Simulation summary

| Formula | Symmetry | Functional | Mean Bader basin volume V_Bader of Pb [Å3] | Mean Bader basin volume V_Bader of Mg [Å3] | Mean Bader basin volume V_Bader of Ni [Å3] | Mean Bader basin volume V_Bader of O [Å3] |
|---|---|---|---|---|---|---|
| PbMgNiO4 | Imma, orthorhombic | r2SCAN+U | 13.3 | 5.6 | 9.0 | 14.4 |